First-principles data

UFeGa (space group P-62m) / r2SCAN / mass per unit volume 11.70 g/cm3 / formation energy ΔEcp relative to the most competing phases 132 meV per atom / cohesive energy Ec 4.46 eV atom⁻¹ / total DOS at the Fermi energy 1.18 per eV per atom
TbNi2In (space group Fm-3m) / r2SCAN (remark: 4f moments left out) / net magnetization 0.00 μB/atom